r2SCAN meta-GGA predicts that La2Pd4GaSn3 (P-4m2, No. 115) has a formation energy from the elements of -0.86 eV/atom.
r2SCAN meta-GGA predicts that HfCo4Rh (F-43m) has a formation energy from the elements of -0.27 eV/atom.